r2SCAN gives LiTi2Mn2Al (C2/m) a magnetic moment of 3.46 μB per formula unit.
r2SCAN+rVV10 predicts that PbSnNb2S4 (P3m1) has a magnetic moment of 0.00 μB per formula unit.
TASK gives MnPtH6 (R-3) a magnetic moment of 0.00 μB per formula unit.
r2SCAN+rVV10 predicts that BaTaN2 (P4/nmm) has a magnetic moment of 0.00 μB per formula unit.
PBEsol predicts that Mg2PdSi2 (I41/amd) has a magnetic moment of 0.00 μB per formula unit.
HSE06 gives Pb3Sb4O9 (R3m) a magnetic moment of 0.00 μB per formula unit.
r2SCAN+rVV10 gives Fr2TaOF5 (Cm) a magnetic moment of 0.00 μB per formula unit.
BLYP gives Rb2CuCl4 (rubidium tetrachlorocuprate) (Cmce) a magnetic moment of 1.00 μB per formula unit.
r2SCAN+U predicts that FeO (iron(II) oxide) (P3121) has a magnetic moment of 0.00 μB per formula unit.
r2SCAN+SOC gives Cr2Se2ClI (Pmm2) a magnetic moment of 6.01 μB per formula unit.
r2SCAN+rVV10 gives Cs2TlBeI5 (I4/mcm) a magnetic moment of 0.00 μB per formula unit.
r2SCAN predicts that Ac4SbS3 (I4/mmm) has a magnetic moment of 0.00 μB per formula unit.
HSE06 gives O'3-sodium nickel oxide (C2/m) (remark: not the ground state) a magnetic moment of 0.00 μB per formula unit.
r2SCAN+U predicts that In3Cr5O12 (I213) has a magnetic moment of 15.0 μB per formula unit.
r2SCAN gives Pt4AlSi (P31m) a magnetic moment of 0.00 μB per formula unit.
HSE06 gives Sc5Pb3 (P63/mcm) a magnetic moment of 0.00 μB per formula unit.
r2SCAN predicts that VAu3 (Pm-3m) (remark: other calculations of this phase find no net moment) has a magnetic moment of 3.56 μB per formula unit.
PBE predicts that CuCo2Ni (R-3m) (remark: other calculations of this phase find no net moment) has a magnetic moment of 3.87 μB per formula unit.
r2SCAN gives In3GaSe4 (P3m1) a magnetic moment of 0.00 μB per formula unit.
r2SCAN predicts that Ti3TlC (Pm-3m) has a magnetic moment of 0.00 μB per formula unit.
r2SCAN gives FeO2Cl (C2/m) a magnetic moment of 0.00 μB per formula unit.
PBEsol predicts that FeIr3PtNi3 (P-4m2) (remark: another spin order may be lower) has a magnetic moment of 3.06 μB per formula unit.
r2SCAN+U+rVV10 gives K2LiNiBr6 (R-3m) a magnetic moment of 0.1 μB per formula unit.
r2SCAN gives BaCo2P4 (I4/mmm) (remark: the magnetic order is undecided) a magnetic moment of 0.00 μB per formula unit.
r2SCAN predicts that Li2BaCd4 (I4/mmm) has a magnetic moment of 0.00 μB per formula unit.
r2SCAN predicts that MgCr2Si2O8 (P-3c1) (remark: another spin order may be lower) has a magnetic moment of 6.01 μB per formula unit.
r2SCAN gives Cu3V4S8 (Cm) (remark: the magnetic order is undecided) a magnetic moment of 0.00 μB per formula unit.
r2SCAN gives MnSbF8 (P-1) (remark: the magnetic order is undecided) a magnetic moment of 4.0 μB per formula unit.
r2SCAN gives 6H-CaAlSi (P63/mmc) a magnetic moment of 0.00 μB per formula unit.
r2SCAN+rVV10 gives Fe13Ge2 (P-1) a magnetic moment of 33.19 μB per formula unit.
revTPSS predicts that UB2 (P6/mmm) has a magnetic moment of 0.00 μB per formula unit.
r2SCAN predicts that CsUNbO6 (P21/c) has a magnetic moment of 0.00 μB per formula unit.